First-principles data

According to r2SCAN with spin–orbit coupling, Ni5PdGa2 [Pbam] has an orbital moments (spins along c, Pd) of 0.005 μB and an orbital moments (spins along b, Pd) of 0.004 μB.

According to r2SCAN with spin–orbit coupling, VS [P63/mmc] has an orbital moments (spins along c, V) of -0.022 μB and an orbital moments (spins along [120], V) of -0.019 μB.

According to r2SCAN with spin–orbit coupling, VAlB4 [P6/mmm] has an orbital moments (spins along c, V) of -0.007 μB and an orbital moments (spins along a, V) of -0.008 μB.

According to r2SCAN with spin–orbit coupling, KCrSnO4 [Pm] has an orbital moments (spins along b, Cr) of -0.024 μB.

According to r2SCAN with spin–orbit coupling, TiCrFeGa [F-43m] has an orbital moments (spins along a, Ti) of -0.006 μB, an orbital moments (spins along a, Cr) of -0.008 μB and an orbital moments (spins along a, Fe) of 0.003 μB.

According to r2SCAN with spin–orbit coupling, TlYCrCl6 [C2] has an orbital moments (spins along [1 0 −0.72], Cr) of -0.031 μB.

At the r2SCAN with spin–orbit coupling level, Nb4Fe2N [Fd-3m] shows an orbital moments (spins along a, Fe) of 0.044 μB.

At the r2SCAN with spin–orbit coupling level, ZrMnNi4 [F-43m] shows an orbital moments (spins along a, Zr) of -0.005 μB, an orbital moments (spins along a, Mn) of 0.007 μB and an orbital moments (spins along a, Ni) of 0.023 μB.

At the r2SCAN with spin–orbit coupling level, TiFe2Zn [P4/mmm] shows an orbital moments (spins along a, Ti) of -0.015 μB.

According to r2SCAN with spin–orbit coupling, MnTi2Te4 [C2/m] has an orbital moments (spins along b, Ti) of -0.004 μB.

At the r2SCAN with spin–orbit coupling level, ScMn4P2 [P42/mnm] shows an orbital moments (spins along c, Sc) of -0.003 μB and an orbital moments (spins along a, Sc) of -0.001 μB.

At the r2SCAN with spin–orbit coupling level, SrMnRuAs2 [I-4m2] shows an orbital moments (spins along b, As) of 0.002 μB.

According to r2SCAN with spin–orbit coupling, CuCr4VSe8 [F-43m] has an orbital moments (spins along a, Cu) of 0.008 μB, an orbital moments (spins along a, Cr) of -0.005 μB and an orbital moments (spins along a, V) of -0.032 μB.

At the r2SCAN with spin–orbit coupling level, Hf4CoGe [P4/mcc] shows an orbital moments (spins along a, Co) of 0.013 μB.

According to r2SCAN with spin–orbit coupling, CrCo5 [Amm2] has an orbital moments (spins along b, Cr) of -0.013 μB.

At the r2SCAN with spin–orbit coupling level, La4FeZn3 [P4/mmm] shows an orbital moments (spins along c, Fe) of 0.042 μB and an orbital moments (spins along a, Fe) of 0.043 μB.